{"formula": "Hf4 Mn1 Pd3", "sg": "P4/mmm, tetragonal", "xc": "r2SCAN", "remark": "metallic, and in good metals electrons carry most of the heat", "bulk modulus divided by modulus of rigidity": 3.74, "longitudinal elastic wave velocity (v_l) [km/s]": 4.15, "S-wave velocity V_S [km/s]": 1.84, "mean acoustic wave velocity [km/s]": 2.08, "T_Debye [K]": 239, "κ_min [W/mK]": 0.65}